{"compound": "CaSc2O4", "space_group": "Fd-3m", "system": "electrons", "method": "HSE06 + spin-orbit coupling", "largest ratio of power factor to scattering time at 300 K [×10¹⁰ W/(m K² s)]": 7.6, "largest ratio of power factor to scattering time at 600 K [×10¹⁰ W/(m K² s)]": 21, "largest ratio of power factor to scattering time at 900 K [×10¹⁰ W/(m K² s)]": 38}
{"compound": "Co₃O₃(PO₄)", "space_group": "R3m, rhombohedral", "method": "r²SCAN+U", "closest P–O contact distance [Å]": 1.52, "closest Co–O contact distance [Å]": 1.80}
{"compound": "Ba₅SiBi₂", "space_group": "Pnma, orthorhombic", "method": "r²SCAN+rVV10", "ΔH_f [eV per atom]": -0.95}
{"compound": "Cs₂NaYSb₂", "space_group": "Ibam, orthorhombic", "method": "r²SCAN+rVV10", "Y rms displacement from equilibrium along a, ⟨u_a²⟩^(1/2), at 298 K [Å]": 0.117, "√⟨u_b²⟩ of Y at 298 K [Å]": 0.133, "rms vibrational amplitude of yttrium in the c direction at 298 K [Å]": 0.108, "Sb rms displacement from equilibrium along a, ⟨u_a²⟩^(1/2), at 298 K [Å]": 0.130, "√⟨u_b²⟩ of Sb at 298 K [Å]": 0.141, "rms vibrational amplitude of antimony in the c direction at 298 K [Å]": 0.125}
{"compound": "orthorhombic calcium chloride", "space_group": "Pnnm, orthorhombic", "measured": "static permittivity = 10.5 (deformed rutile)", "method": "DFT-PBEsol", "static dielectric constant ε_0": 7.2}
{"compound": "Ga₂Al₃BiSb₃As", "space_group": "P1, triclinic", "system": "(301) surface plane", "method": "DFT-r2SCAN", "E_surf [J m⁻²]": 0.60}
{"compound": "FrBiN₂", "space_group": "Fd3̄m, cubic", "method": "PET-MAD-S 1.6 (machine-learned potential)", "wavenumber of the lowest-lying optical phonon at the Brillouin zone centre (negative if imaginary) [cm-1]": -239.1}
{"compound": "ScNiSn₂", "space_group": "Cmcm, orthorhombic", "method": "DFT-r2SCAN", "ΔH_f [eV per atom]": -0.31}